Formula, Space group, observed, Functional, Result
SrCaGa, C2/m, -, DFT-r2SCAN, average Bader volume of Sr 26.9 Å³; average Bader volume of Ca 21.8 Å³; average Bader volume of Ga 51.8 Å³
bcc sodium, -, "bulk modulus 6.8 GPa (bcc, 298 K)", DFT-r2SCAN, bulk modulus K 8 GPa
Ge2B2O5, P1, -, DFT-r2SCAN, static k value 10.1
Na2Pt3Te4, Fmmm, -, SCAN, electronic density of states near the Fermi level (within about 0.2 eV) 0.199 states/eV per atom